{"formula": "GaRu5", "sg": "#65", "xc": "hybrid DFT (HSE06)", "volume of the conventional unit cell [Å³]": 162.7, "number of formula units Z": 2}
{"formula": "Mg2Zn3O5", "sg": "I4/mmm", "xc": "DFT (PBEsol)", "volume of the conventional unit cell (20 atoms) [Å³]": 192.1, "volume per atom [Å³]": 9.603}
{"formula": "CdGeN2", "sg": "I-42d", "xc": "DFT (PBEsol)", "volume of the conventional unit cell [Å³]": 208.6, "number of formula units Z": 4, "volume per atom [Å³]": 13.04}
{"formula": "Rb8Ag2WS8", "sg": "C2", "xc": "DFT (r2SCAN)", "volume of the conventional unit cell (Z = 2) [Å³]": 1375, "volume per atom [Å³]": 36.19}
{"formula": "BrCl2NaSn", "sg": "#11", "xc": "r²SCAN+rVV10", "volume of the conventional unit cell [Å³]": 277.8, "number of atoms in the cell": 10, "volume per atom [Å³]": 27.78}
{"formula": "ScAlSb2", "sg": "P3m1", "xc": "DFT (PBEsol)", "volume of the conventional unit cell (Z = 1) [Å³]": 128.7}
{"formula": "InSe", "sg": "P63mc", "xc": "r²SCAN+D3(BJ)", "volume of the conventional unit cell [Å³]": 473.8, "number of atoms in the cell": 16, "volume per atom [Å³]": 29.62}
{"formula": "BCl2O3RbZn2", "sg": "#155", "xc": "r²SCAN+D4", "volume of the conventional unit cell (hexagonal axes, Z = 3) [Å³]": 579.3}
{"formula": "InO3Sc", "sg": "#161", "xc": "DFT (PBE)", "volume of the conventional unit cell (hexagonal axes, Z = 6) [Å³]": 378.9}
{"formula": "CuAlTe2 (copper aluminum ditelluride)", "sg": "#6", "xc": "r²SCAN+D3(BJ)", "volume of the conventional unit cell [Å³]": 104.7, "number of atoms in the cell": 4}
{"formula": "BaCaAu2Ag2", "sg": "P-3m1", "xc": "DFT (PBEsol)", "volume of the conventional unit cell (6 atoms) [Å³]": 148.3, "volume per atom [Å³]": 24.71}
{"formula": "Cu5Al4Si", "sg": "C2/m", "xc": "DFT (r2SCAN)", "volume of the conventional unit cell (20 atoms) [Å³]": 281.2}